[DFT (r2SCAN)] TiRh3Ge2 [P63/mmc]: average interband dielectric loss factor ε″ over the 800–2500 nm band = 25
[DFT (r2SCAN)] La3Rh7P2 [Cmmm]: average interband dielectric loss factor ε″ over the 800–2500 nm band = 33
[DFT (r2SCAN)] CrNi2B4 [Immm]: average interband dielectric loss factor ε″ over the 800–2500 nm band = 35
[r²SCAN+rVV10] NbTe3 [P21/m]: average interband dielectric loss factor ε″ over the 800–2500 nm band = 14
[DFT (r2SCAN)] Hf5TiC5 [C2/m]: average interband dielectric loss factor ε″ over the 800–2500 nm band = 20
[DFT (r2SCAN)] MgAg5Al2 [I4/mmm]: average interband dielectric loss factor ε″ over the 800–2500 nm band = 11
[DFT (r2SCAN)] Sc4CBi2 [I4/mmm]: average interband dielectric loss factor ε″ over the 800–2500 nm band = 21
[DFT (r2SCAN)] Ti2W2Rh [I4/mmm]: average interband dielectric loss factor ε″ over the 800–2500 nm band = 47